K2SnCl4 (Cc) by r2SCAN+rVV10 => unit-cell volume (Z = 4) 786.8 Å³